Computed values

With r²SCAN+U+rVV10, we obtain for rhombohedral MnPbRb2I6 [R-3] a largest spin magnetic moment in an atom-centered sphere of 4.61 Bohr magnetons.
Calculations on orthorhombic FrCdCmSe3 [Cmcm] with r²SCAN+rVV10 yield a largest spin magnetic moment in an atom-centered sphere of 6.76 Bohr magnetons and an energy by which the best altermagnetic configuration is favored over the best non-altermagnetic one of -5.4 meV per magnetic atom.
With DFT-r2SCAN, we obtain for FeCoSi2 [Cm] a largest spin magnetic moment in an atom-centered sphere of 0.59 Bohr magnetons.
With DFT-r2SCAN, we obtain for Cu6MnTaS8 [P-4m2] a largest spin magnetic moment in an atom-centered sphere of 2.27 Bohr magnetons.
Calculations on orthorhombic TiHfSb [Pnma] with DFT-r2SCAN yield a largest spin magnetic moment in an atom-centered sphere of 0.56 Bohr magnetons.
Calculations on Y3Co4Al4 [I-43m] with DFT-r2SCAN yield a largest spin magnetic moment in an atom-centered sphere of 0.91 Bohr magnetons.
Calculations on rhombohedral Pd3NiCaO8 [R-3m] with r²SCAN+U yield a largest spin magnetic moment in an atom-centered sphere of 1.72 Bohr magnetons.
With DFT-r2SCAN, we obtain for hexagonal GaMnCrC [P63mc] a largest spin magnetic moment in an atom-centered sphere of 2.75 Bohr magnetons, an average spin splitting in the highest 1 eV of occupied states of 0.011 eV, a splitting between spin-up and spin-down bands averaged over the bottom 1 eV of empty states of 0.010 eV, a maximum current spin polarization of 0.0 % and an energy by which the best altermagnetic configuration is favored over the best non-altermagnetic one of 4.3 meV per magnetic atom.